First-principles data

Crystal; Symmetry; Method; Result
Lu3Li2Si3; Cmcm; DFT-r2SCAN; "shear elastic modulus 53.6 GPa; E 128 GPa"
NiZr3Sc3Te2; P-62m; DFT-r2SCAN; "shear elastic modulus 62.2 GPa; E 155 GPa; Poisson ratio 0.24; D_calc 6.32 g/cc; B 101 GPa; A^U 0.18"
GaAuPt2; P4/mmm; DFT-r2SCAN; "shear elastic modulus 47.6 GPa; E 132 GPa; Poisson ratio 0.39; D_calc 17.6 g/cc; B 199 GPa; A^U 0.32"
Rh2Sr2GeSi; P4mm; r²SCAN+rVV10; "shear elastic modulus 31.4 GPa; E 74.4 GPa; Poisson ratio 0.19; D_calc 5.45 g/cc; B 27.1 GPa; A^U 3.3"
C8H10FN3O5; P21; r²SCAN+rVV10; "shear elastic modulus 8.5 GPa; E 22.1 GPa; Poisson ratio 0.30; D_calc 1.74 g/cc; B 16.3 GPa; A^U 2.6"
ZrNb2C3; P-3m1; DFT-r2SCAN; "shear elastic modulus 203 GPa; E 492 GPa"
Al4Y4O11; P1; DFT-r2SCAN; "shear elastic modulus 114 GPa; E 283 GPa; Poisson ratio 0.25; D_calc 5.23 g/cc; B 184 GPa; A^U 0.33"
Pt9Y2La; R-3m; DFT-r2SCAN; "shear elastic modulus 63.1 GPa; E 170 GPa; Poisson ratio 0.35; D_calc 15.4 g/cc; B 185 GPa; A^U 0.49"